Sc2Cr2Ge2C (I4/mmm) | DFT (r2SCAN) | unit cell volume (14 atoms) 219.1 Å³
WAs (I41md) | r²SCAN+SOC | unit cell volume 129.7 Å³ | number of atoms in the cell 8
ZrNb3O8 (P2/m) | SevenNet-0 (machine-learned potential) | unit cell volume (12 atoms) 151.2 Å³
In2AlPTe3 (Cm) | DFT (r2SCAN) | unit cell volume (14 atoms) 437.8 Å³ | volume per atom 31.27 Å³
ordered AgCl0.5Br0.5 (P3m1) | optB88-vdW | unit cell volume (4 atoms) 117.1 Å³ | volume per atom 29.28 Å³
ScGaO3 (R-3) | DFT-PBEsol | unit cell volume (hexagonal axes, 30 atoms) 321.4 Å³
ScAg2Bi (P4/mmm) | DFT (r2SCAN) | unit cell volume 84.92 Å³ | number of formula units Z 1
Ho6ZnS4 (Cmcm) | r²SCAN+rVV10 | unit cell volume 972.8 Å³ | number of formula units Z 4
GaAl6N3As4 (R3m) | PET-MAD-S 1.6 (machine-learned potential) | unit cell volume (hexagonal axes) 720.5 Å³ | number of atoms in the cell 42
SiGe (Cm) | DFT (r2SCAN) | unit cell volume 257.6 Å³ | number of formula units Z 6
NaAu2Si2 (I4/mmm) | DFT (r2SCAN) | unit cell volume 186.5 Å³ | number of formula units Z 2
Ba2MnF6 (I4/mmm) | r²SCAN+U | unit cell volume (Z = 2) 284.0 Å³
LuOI (lutetium oxide iodide) (P4/nmm) | PBE+D3(BJ) | unit cell volume 132.6 Å³ | number of atoms in the cell 6 | volume per atom 22.10 Å³
Mg2Co3O5 (P-1) | r²SCAN+U | unit cell volume 191.0 Å³ | number of atoms in the cell 20 | volume per atom 9.550 Å³
Ba(SCN)Cl (P21/m) | r²SCANh | unit cell volume (Z = 2) 235.1 Å³
Hf2GaN (P63/mmc) | DFT (r2SCAN) | unit cell volume 123.0 Å³ | number of formula units Z 2